orthorhombic Cu2Rb3Cl7 (Ccce, No. 68) (at 300 K) was studied in r2SCAN+rVV10, where its ω at 50% κ_ph accumulation equals 29 cm-1 and its ω at 90% κ_ph accumulation equals 91 cm-1.

trigonal U2CoO6 (P321, No. 150) (at 600 K) was studied in r2SCAN+U, where its ω at 50% κ_ph accumulation equals 43 cm-1 and its ω at 90% κ_ph accumulation equals 113 cm-1.

Within r2SCAN, rhombohedral TaCu3TeS3 (R3m, No. 160) (at 600 K) is found to have an ω at 50% κ_ph accumulation of 41 cm-1 and an ω at 90% κ_ph accumulation of 61 cm-1.

tetragonal Ga2GeTe (I-42d, No. 122) (at 600 K) was studied in r2SCAN+rVV10, where its ω at 50% κ_ph accumulation equals 43 cm-1 and its ω at 90% κ_ph accumulation equals 93 cm-1.

Within r2SCAN, Mn2GeS4 (Pnma) (at 600 K) is found to have an ω at 50% κ_ph accumulation of 42 cm-1 and an ω at 90% κ_ph accumulation of 97 cm-1.

Al2CrO5 (C2/c) (at 600 K) was studied in r2SCAN+U, where its ω at 50% κ_ph accumulation equals 120 cm-1 and its ω at 90% κ_ph accumulation equals 361 cm-1.

rhombohedral GaInO3 (R-3, No. 148) (at 600 K) was studied in r2SCAN, where its ω at 50% κ_ph accumulation equals 65 cm-1 and its ω at 90% κ_ph accumulation equals 203 cm-1.

PtS2 (R-3m) (at 300 K) was studied in r2SCAN+rVV10, where its ω at 50% κ_ph accumulation equals 82 cm-1 and its ω at 90% κ_ph accumulation equals 135 cm-1.

Within r2SCAN, B19 PtV (at 600 K) is found to have an ω at 50% κ_ph accumulation of 80 cm-1 and an ω at 90% κ_ph accumulation of 179 cm-1.

β-molybdenum trioxide (at 300 K) was studied in r2SCAN, where its ω at 50% κ_ph accumulation equals 103 cm-1 and its ω at 90% κ_ph accumulation equals 582 cm-1.

Within r2SCAN, CuAu-I-type platinum manganese (at 600 K) is found to have an ω at 50% κ_ph accumulation of 71 cm-1 and an ω at 90% κ_ph accumulation of 140 cm-1.

monoclinic Mg2Si2As3P (C2, No. 5) (at 300 K) was studied in r2SCAN, where its ω at 50% κ_ph accumulation equals 48 cm-1 and its ω at 90% κ_ph accumulation equals 118 cm-1.